First-principles data

compound & symmetry & case & functional & remark & result \\
\hline
magnesium aluminum titanium oxide (MgAl$_{2}$TiO$_{6}$) & R3 & - & DFT-r2SCAN & - & powder SHG coefficient 3.17 pm/V; maximum SHG coefficient d for parallel pump and harmonic polarizations 4.16 pm/V; Miller δ 0.133 pm/V \\
cubic Y$_{2}$O$_{3}$ (110) on tetragonal Si$_{3}$Ge (112) [diamond structure (110)] & - & - & r2SCAN+rVV10 & - & work per unit area to separate the interface into two free surfaces 2.01 J/m²; shortest interfacial contact distance 1.70 Å; interface dipole potential step ΔV -3.38 eV \\
crystalline Ru$_{3}$Ag/ZrO$_{2}$ & - & - & r2SCAN with HSE06 band edges & a learned potential made the glass; doubtful & φ$_{Bp}$ 3.501 eV \\
Sc$_{4}$SbTe$_{4}$ & C2/m & - & r2SCAN+rVV10 & - & elastic constant C$_{44}$ 31.1 GPa; elastic constant C$_{55}$ 35.2 GPa; elastic constant C$_{66}$ 44.2 GPa; elastic constant C$_{15}$ -0.9 GPa; elastic constant C$_{25}$ -7.1 GPa; elastic constant C$_{35}$ 15.8 GPa \\
GdMoO$_{4}$Cl & C2/m & T/K = 300 & DFT-r2SCAN & - & lattice contribution to the thermal conductivity along a within one grain of size 100 nm 1.5 W/(m·K); intragrain lattice thermal conductivity along b for a grain size of 100 nm 1.4 W/(m·K); single-grain lattice thermal conductivity κ$_{l}$ (c axis, 100 nm grain) 1.7 W/(m·K) \\
Rh6IrPt & P4/mmm & - & DFT-r2SCAN & - & bulk modulus B$_{0}$ 293 GPa \\
rubidium palladium hydride (Rb$_{2}$PdH$_{6}$) & Fm-3m & +0.8% [110] uniaxial strain & HSE06+BSE & - & photon energy of the first optically allowed exciton resonance 3.830 eV; refractive index n at 589 nm with electron-hole interaction 1.970 \\
V$_{2}$Ni$_{3}$Pd$_{4}$ intermetallic & C2/m & - & DFT-r2SCAN & - & Bader partial charge averaged over V sites 1.24 e; Bader partial charge averaged over Ni sites -0.12 e; Bader partial charge averaged over Pd sites -0.53 e \\
lanthanum gold nitride (La$_{3}$Au$_{2}$N) & C2/c & - & DFT-r2SCAN & - & λ$_{dip}$ (reflectance) 460 nm; minimum reflectance of the dip 30 % \\
Sc$_{6}$MgRh$_{5}$ intermetallic & Immm & - & DFT-r2SCAN & - & Mg-site V$_{zz}$ 0.36 ×10²¹ V/m²; electric field gradient asymmetry η at the magnesium nucleus 0.99; absolute value of the nuclear quadrupole coupling constant of magnesium 1.73 MHz; highest Mg NQR frequency 0.459 MHz \\
V2AlB6 & P6/mmm & - & DFT-r2SCAN & - & fractional change in magnetic moment per fractional change in volume 3.62; K 230 GPa \\
Ho2ZnS4 & Pnma & - & DFT-HSE06 & - & optical dielectric constant 5.23; refractive index 2.29; birefringence magnitude 0.012; below-gap reflectance 0.153; α$_{el}$ 23.1 Å³ per formula unit \\
strontium thallium oxide (SrTl$_{2}$O$_{2}$) & R-3m & 2D form, 1-layer-thick film & HSE06+D3 & - & cleavage energy 0.25 J/m² \\
Bi2MgSe4 & R-3m & at 300 K & r2SCAN+rVV10 & - & median heat-carrier speed in the most thermally conductive direction 1.3 km s⁻¹; median phonon lifetime (heat-carrying modes, κ$_{max}$ direction) 9.9 ps \\
NaSrZnBi intermetallic & F-43m & - & DFT (LDA) & - & calculated smallest direct gap 0.236 eV \\
C10H10F2N2O4 & P21 & - & r2SCAN+rVV10 & - & 2p-projected electron count per C site in the occupied bands 2.5; VBM-referenced center of mass of the occupied C 2p partial DOS -5.28 eV; 1s-projected electron count per H site in the occupied bands 0.6; VBM-referenced center of mass of the occupied H 1s partial DOS -5.62 eV; 2p-projected electron count per O site in the occupied bands 4.6; VBM-referenced center of mass of the occupied O 2p partial DOS -3.22 eV \\
SrFeRuO6 & P312 & - & r2SCAN+U & - & elastic constant C$_{11}$ 220 GPa; elastic constant C$_{12}$ 104 GPa; elastic constant C$_{13}$ 63.8 GPa; elastic constant C$_{33}$ 116 GPa; elastic constant C$_{44}$ 41.9 GPa; elastic constant C$_{15}$ -17.2 GPa \\
lanthanum nickel oxide (LaNiO$_{2}$) & P4/mmm & at 5 gigapascals & LAK & - & calculated band-gap energy 0.00 eV \\
magnesium tungsten nitride (Mg$_{3}$WN$_{4}$) & Pmn2$_{1}$ & - & DFT-r2SCAN & - & G-modulus 62 GPa; Young's modulus of elasticity 160 GPa \\
cobalt vanadium oxide (CoV$_{3}$O$_{8}$) & P1 & - & r2SCAN+U & without LO-TO splitting & ω$_{max}$(Γ) 988 cm^-1 \\
zirconium vanadium boride (ZrVB$_{4}$) & Pbam & - & DFT-r2SCAN & - & formation enthalpy -0.84 eV per atom \\
CaPdAs & P63/mmc & - & DFT-r2SCAN & - & (ρλ)_max (worst transport axis) 25.6 ×10⁻¹⁶ Ω m² \\
Ag$_{7}$Cu intermetallic & Fm-3m & - & rev-vdW-DF2 & - & formation enthalpy 0.04 eV per atom \\
MoRu$_{4}$Co$_{3}$ intermetallic & Cmm2 & at 4.5 gigapascals & DFT-r2SCAN & - & cell parameter a 5.303 Å; lattice constant b 8.276 Å; unit-cell parameter c 4.585 Å; volumetric mass density 11.17 g/cm³; average nearest-neighbor distance 2.547 Å; minimum first-shell coordination distance d$_{min}$ of Co 2.524 Å \\